Within LDA, RhCu<sub>2</sub>Al<sub>2</sub> (Cm) (in the AgCu<sub>2</sub>Al<sub>2</sub> lattice) is found to have an electronic density of states near the Fermi level (within about 0.2 eV) of 0.358 states/eV per atom.